Calculations on Zr2Pd2InBi in I-42d with HSE06+SOC yield a thermopower of the undoped material at 300 K assuming DOS-proportional scattering of -488 μV K⁻¹, a thermopower of the undoped material at 600 K assuming DOS-proportional scattering of -292 μV K⁻¹ and a thermopower of the undoped material at 900 K assuming DOS-proportional scattering of -234 μV K⁻¹. With r2SCAN+SOC, we obtain for ScSe2 in C2/m, no. 12 (remark: The undoped crystal's own electrons and holes change the coefficient by 10 μV/K or more up to 10¹⁹ per cm³ at 600 K and up to 10¹⁹ at 900 K, and the second set's often at heavier doping and lower temperature too. Those values hang on the gap, and on giving electrons and holes the same relaxation time. r2SCAN usually makes a gap too narrow. HSE06 gives these bands a gap of 0.87 eV) a thermopower of the undoped material at 300 K assuming DOS-proportional scattering of 229 μV K⁻¹, a thermopower of the undoped material at 600 K assuming DOS-proportional scattering of 117 μV K⁻¹ and a thermopower of the undoped material at 900 K assuming DOS-proportional scattering of 50 μV K⁻¹. With r2SCAN+SOC, we obtain for Ge8SeTe7 in R3m, no. 160 (remark: The undoped crystal's own electrons and holes change the coefficient by 10 μV/K or more up to 10¹⁸ per cm³ at 600 K and up to 10¹⁹ at 900 K, and the second set's often at heavier doping and lower temperature too. Those values hang on the gap, and on giving electrons and holes the same relaxation time. r2SCAN usually makes a gap too narrow. HSE06 gives these bands a gap of 0.52 eV) a thermopower of the undoped material at 300 K assuming DOS-proportional scattering of -472 μV K⁻¹, a thermopower of the undoped material at 600 K assuming DOS-proportional scattering of -196 μV K⁻¹ and a thermopower of the undoped material at 900 K assuming DOS-proportional scattering of -80 μV K⁻¹. With r2SCAN+SOC, we obtain for BiSb3Te6 in R3m, no. 160 (remark: The undoped crystal's own electrons and holes change the coefficient by 10 μV/K or more up to 10¹⁹ per cm³ at 300 K, up to 10¹⁹ at 600 K and up to 10²⁰ at 900 K, and the second set's often at heavier doping and lower temperature too. Those values hang on the gap, and on giving electrons and holes the same relaxation time. r2SCAN usually makes a gap too narrow. HSE06 gives these bands a gap of 0.13 eV) a thermopower of the undoped material at 600 K assuming DOS-proportional scattering of -47 μV K⁻¹ and a thermopower of the undoped material at 900 K assuming DOS-proportional scattering of -57 μV K⁻¹.